| compound | symmetry | case | theory | remark | Seebeck coefficient (1e+18 cm⁻³ doping, 300 K) [μV/K] | Seebeck coefficient (1e+19 cm⁻³ doping, 300 K) [μV/K] | Seebeck coefficient (1e+20 cm⁻³ doping, 300 K) [μV/K] | Seebeck coefficient (1e+21 cm⁻³ doping, 300 K) [μV/K] |
|---|---|---|---|---|---|---|---|---|
| orthorhombic CaF₂ | No. 62 | hole-type charge carriers | r2SCAN with spin–orbit coupling | The holes are so heavy that they may hop rather than move in bands, which the calculation assumes | 758 | 560 | 368 | 204 |
| triclinic Mg₂V₂O₇ | - | negative charge carriers (e⁻) | HSE06 with spin–orbit coupling | The electrons are so heavy that they may hop rather than move in bands, which the calculation assumes | -729 | -531 | -333 | -137 |